Calculated properties

Compound	Symmetry	Functional	Enthalpy of mixing ΔH_mix from the Fm-3m end members NaCl and LiCl [meV atom⁻¹]
cubic Li3NaCl4	#221	optB88-vdW	28.86